Task: estimate the r²SCAN+rVV10 result for K5AgO2Te in P4/mmm.
Answer: single-crystal elastic constant C11 47.9 GPa, single-crystal elastic constant C12 9.6 GPa, single-crystal elastic constant C13 16.0 GPa, single-crystal elastic constant C33 56.9 GPa, single-crystal elastic constant C44 7.6 GPa and single-crystal elastic constant C66 10.9 GPa

Task: estimate the r²SCAN+rVV10 result for stannous sulfide in Amm2.
Answer: single-crystal elastic constant C11 84.3 GPa, single-crystal elastic constant C12 9.2 GPa, single-crystal elastic constant C13 25.8 GPa, single-crystal elastic constant C22 53.0 GPa, single-crystal elastic constant C23 7.9 GPa and single-crystal elastic constant C33 32.3 GPa

Q: What does r²SCAN+U give for KNiGa2(PO4)3·2H2O in C2/c?
A: The single-crystal elastic constant C44 is 34.4 GPa, the single-crystal elastic constant C55 is 44.1 GPa, the single-crystal elastic constant C66 is 37.3 GPa, the single-crystal elastic constant C15 is -20.3 GPa, the single-crystal elastic constant C25 is 8.9 GPa and the single-crystal elastic constant C35 is -3.5 GPa.

Q: What does r²SCAN give for CaCuAu4Zn2 in R-3m?
A: The single-crystal elastic constant C11 is 154 GPa, the single-crystal elastic constant C12 is 89.4 GPa, the single-crystal elastic constant C13 is 62.3 GPa, the single-crystal elastic constant C33 is 77.2 GPa, the single-crystal elastic constant C44 is 25.9 GPa and the single-crystal elastic constant C14 is -18.5 GPa.